DFT results

## CsLiOsCl6 (P312)
r2SCAN+rVV10 results
convex hull distance ΔE_hull: 70 meV/atom
energy of cohesion: 3.47 eV per atom
mass per unit volume: 3.38 g/cm^3
DFT+SOC formation energy: -1.379 eV per atom

## TiNb8 (#12)
GFN1-xTB (tight binding) results
average volume per atom: 18 Å^3/atom

## Y2Ga2Sn (#65)
r2SCAN meta-GGA results
number of 4d electrons per yttrium atom in filled states: 2.1
yttrium 4d band centre (filled states only, Fermi level at zero): -2.11 eV
number of 4s electrons per gallium atom in filled states: 1.0
gallium 4s band centre (filled states only, Fermi level at zero): -7.20 eV
number of 4p electrons per gallium atom in filled states: 2.4
gallium 4p band centre (filled states only, Fermi level at zero): -3.03 eV

## beta-Ga2O3 (C2/m), Be on Ga's site next to Be on Ga's site
HSE06 hybrid DFT results
remark: the host may rearrange around Be_Ga–Be_Ga(+2)
E_bind (> 0 is attractive) for Be_{Ga}^• + Be_{Ga}^• ⇌ (Be_{Ga}–Be_{Ga})^••: 0.32 eV

## FrRbTiCl6 (#216)
DFT (PBEsol) results
remark: without LO-TO splitting
ω_max(Γ): 326 cm⁻¹

## ordered Sc2Hf0.5Ti0.5Ir3 (#12)
rev-vdW-DF2 results
remark: doubtful: it includes the strain energy of another functional's geometry
ΔEf: -1.0 eV per atom

## UCoSi2 (#63)
r2SCAN meta-GGA results
PDOS(EF) of uranium 6d orbitals per eV per atom of U: 0.30
PDOS(EF) of uranium 5f orbitals per eV per atom of U: 1.25
PDOS(EF) of cobalt 3d orbitals per eV per atom of Co: 0.50
PDOS(EF) of silicon 3p orbitals per eV per atom of Si: 0.12

## Mg3Au4In4 (#71)
r2SCAN meta-GGA results
number of 5d electrons per gold atom in filled states: 9.7
gold 5d band centre (filled states only, Fermi level at zero): -5.20 eV
number of 5s electrons per indium atom in filled states: 1.4
indium 5s band centre (filled states only, Fermi level at zero): -5.56 eV
number of 5p electrons per indium atom in filled states: 2.4
indium 5p band centre (filled states only, Fermi level at zero): -3.64 eV

## Ce2CoRu3 (#166)
r2SCAN meta-GGA results
unscreened plasma energy of the conduction electrons: 3.13 eV
lowest unscreened intraband plasma energy over electric-field directions: 3.06 eV
lowest plasmon energy: 11.45 eV
negative of the ratio of the real to the imaginary part of the permittivity at 633 nm: 0.19
solar absorptivity of the opaque material: 33 %
visible light transmission (VLT) through a 10 nm film: 12 %

## ordered Cd0.5Zn0.5Se (#156), nitrogen atom occupying a selenium lattice site (N_{Se}), Wyckoff 1b, x = 1/3, y = 2/3, z = 0.85, at the chemical potential limit most favourable to the defect
r2SCAN+rVV10 with HSE06 band edges results
remark: further charges may be stable
defect formation energy at the valence band maximum (q = 0): 2.93 eV
defect formation energy at the valence band maximum (q = -1): 3.13 eV

## ScInGaN3 (P3m1)
DFT (PBEsol) results
lowest zone-centre optic mode frequency (negative when imaginary): 110.2 cm⁻¹
mean electronic dielectric constant ε∞: 9.442
direction-averaged lattice contribution to the thermal conductivity at 300 K: 6.068 W/m·K
κL perpendicular to c at 300 K: 6.307 W/m·K
c-axis lattice thermal conductivity at 300 K: 5.590 W/m·K
isotropic average of the lattice thermal conductivity tensor at 300 K in the absence of isotopic disorder: 6.079 W/m·K

## film of rhombohedral MoS2(0001) on zinc-blende AgI(111)B
r2SCAN+rVV10 results
ideal work of separation: 0.25 J m-2
shortest nearest-neighbour distance across the interface: 2.59 Å
interface dipole: -0.89 eV